Calculated properties

LuBiO3 (space group R3c) | r²SCAN | lattice contribution to the thermal conductivity at room temperature, maximized over direction (Boltzmann equation, r2SCAN functional) 3.50 W m⁻¹ K⁻¹
tetragonal Cu₂InAlS₄ (space group I4̄), Co replacing Cu, 2a position with (x, y, z) = (0, 0, 0) | r2SCAN with HSE06 band edges (remark: further charges may be stable) | E_ZPL (hole capture, initial charge 0) 1.26 eV | relaxation energy for hole capture in charge state 0 0.20 eV | average vibrational quantum for hole capture by a center of charge 0 28 meV | lower limit of the Huang-Rhys parameter for hole capture at q = 0 7.4 | classical hole capture barrier (q = 0) 1.36 eV | peak emission energy Eem for hole capture at charge 0 (if radiative) 1.06 eV
rhombohedral Y₃Ag₃TeS₈ (space group R3̄m), hole-type charge carriers | r2SCAN + spin-orbit coupling | S at carrier concentration 1e+18 cm⁻³ and T = 600 K 664 μV K⁻¹ | S at carrier concentration 1e+19 cm⁻³ and T = 600 K 466 μV K⁻¹ | S at carrier concentration 1e+20 cm⁻³ and T = 600 K 274 μV K⁻¹ | S at carrier concentration 1e+21 cm⁻³ and T = 600 K 124 μV K⁻¹
Cu₃Al (001) on Ru (101̄1) | r2SCAN+rVV10 | W_sep 4.31 J m-2 | minimum interfacial distance 2.45 Å | contact potential difference Φ(Cu₃Al) − Φ(Ru) -0.702 eV
amorphous Al₂O₃, Pb replacing Al, site-mean value, Fermi energy at the valence band edge, chemical potentials from face-centered cubic lead and face-centered cubic aluminum | r²SCAN (remark: the same calculation in HSE06 failed its lab check; a learned potential made the glass) | formation energy of the +1 charge state 5.84 eV | formation energy of the 0 charge state 7.13 eV | formation energy of the -1 charge state 8.22 eV
cubic ordered RuGa₀.₅Al₀.₅ (space group Fm3̄m) | r2SCAN+rVV10 | magnetization M 0.00 μ_B/atom
tetragonal AgCu₂SbSe₄ (space group I4̄2m) | r2SCAN + spin-orbit coupling (remark: The undoped crystal's own electrons and holes change the coefficient by 10 μV/K or more up to 10²⁰ per cm³ at 300 K, up to 10²⁰ at 600 K and up to 10²¹ at 900 K, and the second set's often at heavier doping and lower temperature too. Those values, of which some even have their sign reversed, hang on the overlap, and on giving electrons and holes the same relaxation time. r2SCAN can close a real gap) | intrinsic Seebeck coefficient along the a axis at room temperature -16 μV K⁻¹ | intrinsic Seebeck coefficient along the a axis at 600 K -5 μV K⁻¹ | intrinsic Seebeck coefficient along the a axis at 900 K 12 μV K⁻¹ | c-axis Seebeck coefficient αc (undoped, T = 300 K) 14 μV K⁻¹ | c-axis Seebeck coefficient αc (undoped, T = 600 K) 42 μV K⁻¹ | c-axis Seebeck coefficient αc (undoped, T = 900 K) 72 μV K⁻¹
monoclinic Ni₅(TeO₃)₄Cl₂ (space group C2/c) | r2SCAN+U+rVV10 | ΔE_hull 11 meV/atom | density ρ 5.28 g/cm3 | energy of formation including the spin-orbit interaction -1.172 eV atom⁻¹
Fd-3m CoAl2O4(110) on P-4m2 InGaP2(112) [zincblende (110)] | r2SCAN+rVV10 with HSE06 band edges | valence band offset ΔEv (positive if lower in InGaP₂) -1.71 eV | conduction band offset ΔEc (positive if lower in InGaP₂) 1.60 eV
Li2SrHfF8 (space group I-4) | r²SCAN | electron occupation of the 5d subshell per hafnium atom 1.4 | Hf 5d-band center vs. VBM (occupied states) -2.73 eV | electron occupation of the 2p subshell per fluorine atom 5.7 | F 2p-band center vs. VBM (occupied states) -1.42 eV
monoclinic C₁₂H₁₆K₂N₁₂O₁₆Zn (space group C2/m) | r2SCAN+rVV10 | me* 3.30 m_e
tetragonal La₂AgZn₃Sn₄ (space group P4̄m2) | r²SCAN | unscreened Drude plasma energy 4.15 eV | minimum unscreened plasma energy over polarizations 1.60 eV | energy of the lowest plasmon mode 12.52 eV | plasmonic quality factor −ε1/ε2 at 633 nm 0.06 | total solar absorptance of an opaque surface 38 % | luminous transmittance of a 10 nm thick film 18 %